## SrAgBr2Cl (P21/m)
r2SCAN+rVV10 results
NN Ag–Br separation: 2.76 Å
NN Sr–Cl separation: 2.89 Å
NN Sr–Br separation: 3.09 Å

## LaMn2Ge2 (I4/mmm)
r²SCAN results
NN Mn–Ge separation: 2.55 Å
NN La–Ge separation: 3.27 Å

## tetragonal CsTl2CuBr5 (I422, No. 97)
r2SCAN+U+rVV10 results
NN Cu–Br separation: 2.39 Å
NN Tl–Br separation: 3.24 Å
NN Cs–Br separation: 3.61 Å

## triclinic Ca2Co2B2P4O16(OH)2·4H2O (P-1, No. 2)
r2SCAN+U results
NN H–O separation: 0.97 Å
NN B–O separation: 1.46 Å
NN P–O separation: 1.51 Å
NN Co–O separation: 2.03 Å
NN Ca–O separation: 2.34 Å

## monoclinic PaICl (C2/m, No. 12)
r2SCAN+rVV10 results
NN Pa–Cl separation: 2.80 Å
NN Pa–I separation: 3.14 Å

## orthorhombic Ca2Pd2Ge (Fdd2, No. 43)
r²SCAN results
NN Pd–Ge separation: 2.50 Å
NN Ca–Pd separation: 3.02 Å

## triclinic LiGeTe2 (P-1, No. 2)
r2SCAN+rVV10 results
Ge–Ge nearest-neighbor distance: 2.43 Å
NN Ge–Te separation: 2.52 Å
NN Li–Te separation: 2.94 Å

## monoclinic Y6As5Se (C2/m, No. 12)
r²SCAN results
NN Y–As separation: 2.86 Å
NN Y–Se separation: 2.95 Å

## orthorhombic C10H10F6N2Ti (Ibam, No. 72)
r2SCAN+rVV10 results
NN N–H separation: 1.03 Å
NN H–C separation: 1.08 Å
C–C nearest-neighbor distance: 1.38 Å
NN Ti–F separation: 1.86 Å

## monoclinic C12H24HgI2O6 (C2/m, No. 12)
r2SCAN+rVV10 results
NN H–C separation: 1.10 Å
NN C–O separation: 1.41 Å
NN Hg–I separation: 2.65 Å

## trigonal Mg2SCl2 (P-3m1, No. 164)
r2SCAN+rVV10 results
NN Mg–Cl separation: 2.50 Å
NN Mg–S separation: 2.59 Å

## Pt3CuAl (Cmcm)
r²SCAN results
NN Pt–Al separation: 2.60 Å
NN Pt–Cu separation: 2.60 Å